Computed values

Formula, Space group, Case, Theory, Remark, Result
CaBi2O4, C2/m, Bi on Ca's site, DD-RSH-CAM, -, E(3+/+) - E_VBM 1.69 eV; E_CBM - E(3+/+) 2.11 eV
YF₃, "P6₃/m, #176", Li at an interstitial site, r²SCAN with HSE06 band edges, further charges may be stable, E(+/0) - E_VBM 8.78 eV; E_CBM - E(+/0) 1.65 eV
α-quartz SiO2, P3221, N on O's site next to interstitial Li, HSE06, -, E(+/0) - E_VBM 2.32 eV; E_CBM - E(+/0) 5.46 eV
La₂Si₂O₇, "P1, #1", "Mg at the La position, Wyckoff position 1a (0.06, 0.53, 0.48)", r²SCAN with HSE06 band edges, further charges may be stable, E(0/−) - E_VBM 1.17 eV; E_CBM - E(0/−) 4.99 eV
cinnabar (HgS), P3221, Hg vacancy, r²SCAN+rVV10 with HSE06 band edges, -, E(2+/0) - E_VBM 0.85 eV; E_CBM - E(2+/0) 1.36 eV; E(0/2−) - E_VBM 0.92 eV; E_CBM - E(0/2−) 1.29 eV
2H-MoSe₂, "P6₃/mmc, #194", Fe at the Mo position, HSE06, further charges may be stable, E(0/−) - E_VBM 0.72 eV; E_CBM - E(0/−) 0.69 eV; E(−/2−) - E_VBM 1.02 eV; E_CBM - E(−/2−) 0.39 eV
TiSnO₄, "Cm, #8", "N at the O position, Wyckoff position 2a (0.79, 0, 0.45)", r²SCAN with HSE06 band edges, -, E(0/−) - E_VBM 1.77 eV; E_CBM - E(0/−) 1.90 eV
β-Si3N4, P63/m, C on N's site next to Ge on Si's site, r2SCAN, some electrons of C_N–Ge_Si(-3) may be the host's own, E(−/3−) - E_VBM 4.65 eV
Sr₃GaN₃, "P6₃/m, #176", Ga self-interstitial, HSE06, further charges may be stable, E(3+/+) - E_VBM 0.30 eV; E_CBM - E(3+/+) 1.12 eV; E(+/0) - E_VBM 1.41 eV; E_CBM - E(+/0) 0.02 eV
ordered In₀.₈₇₅Al₀.₁₂₅P, "F4̄3m, #216", "Sn at the In position, Wyckoff position 4a (0, 0, 0)", HSE06, -, E(+/0) - E_VBM 1.69 eV; E_CBM - E(+/0) 0.01 eV
CuHgSeBr, "Pmma, #51", "O at the Br position, at (0.25, 0, 0.49) on a 2e lattice site", r²SCAN+rVV10 with HSE06 band edges, further charges may be stable, E(0/−) - E_VBM 0.46 eV; E_CBM - E(0/−) 1.36 eV
BaZn₃V₂O₈(OH)₂, "R3̄m, #166", "N at the O position, on the 6c site with fractional coordinates (0, 0, 0.21)", r²SCAN with HSE06 band edges, "By its imaginary polar vibration the perfect crystal would distort at 0 K, and these numbers are for the undistorted form", E(0/−) - E_VBM 1.70 eV; E_CBM - E(0/−) 2.96 eV
hexagonal La₂O₃, -, O–Hf complex (Oᵢ–Hf_La), HSE06, the host may rearrange around Hf_La–O_i(-3), E(−/3−) - E_VBM 5.14 eV; E_CBM - E(−/3−) 0.17 eV
RhGeTe₃, "R3̄, #148", H at an interstitial site, r²SCAN+rVV10 with HSE06 band edges, -, E(+/0) - E_VBM 0.34 eV; E_CBM - E(+/0) 0.26 eV; E(0/−) - E_VBM 0.43 eV; E_CBM - E(0/−) 0.17 eV
SiSe₂, "P2₁/c, #14", "N at the Se position, at (0.49, 0.19, 0.73) on a 4e lattice site", r²SCAN+rVV10 with HSE06 band edges, further charges may be stable, E(0/−) - E_VBM 0.90 eV; E_CBM - E(0/−) 2.34 eV
hafnon (HfSiO₄), -, Si–La complex (Si_Hf–La_Hf), PBE0, -, E(0/−) - E_VBM 1.46 eV; E(−/2−) - E_VBM 5.82 eV; E(2−/3−) - E_VBM 6.23 eV